Computed values

compound & space group & system & method & result \\
\hline
AlCrF$_5$ & Immm & - & r2SCAN+U & net magnetic moment 0.6 μB/atom \\
KHgRuBr$_6$ & P312 & - & HSE & calculated band gap 1.7 eV \\
Cd$_2$HgZn$_3$Se$_6$ & Cm & - & GW (G₀W₀@r2SCAN) & calculated widest gap near the Fermi level 1.280 eV; calculated gap between filled and empty levels 1.280 eV \\
MgNiTi$_2$O$_6$ & R3 & - & r2SCAN+U & bulk modulus 190 GPa \\
Sr$_2$Hf$_3$S$_8$ & C2/m & under an applied pressure of 4 GPa & GGA-PBEsol & lowest optical phonon at the zone centre (negative if imaginary) 58.81 cm⁻¹; mean electronic relative permittivity 7.139; long-wavelength refractive index (mean over directions) 2.672 \\
Sr$_3$Cu$_3$Zn$_8$ & Immm & - & r²SCAN & colour CIELAB (L*) 84; colour CIELAB (a*) -2; colour CIELAB (b*) 6; colour CIELAB (C*) 6 \\
Ba$_8$PdPtP$_2$ & C2/m & - & HSE & bulk modulus 14 GPa \\
ZrTiSn$_2$C$_4$ & P3m1 & - & r²SCAN & lowest optical phonon at the zone centre (negative if imaginary) 66.10 cm⁻¹ \\
TaTi$_3$Mo$_4$ & Pmmm & - & HSE12s & lowest optical phonon at the zone centre (negative if imaginary) 70.35 cm⁻¹ \\
RbAgHCl$_3$ & C2/m & - & r2SCAN+rVV10 & energy above hull 89 meV/atom; cohesive energy 2.85 eV/atom; density 3.27 g/cm³ \\
Li$_2$ZnSnS$_2$Se$_2$ & C2 & - & r²SCAN & calculated band gap 1.9 eV \\
CaCu$_2$Si$_2$ & I4/mmm & neutral vacancy on the Ca sublattice (V$_\text{Ca}$), Ca-rich & r²SCAN & unrelaxed formation energy 3.97 eV; change of net moment 0.0 μB \\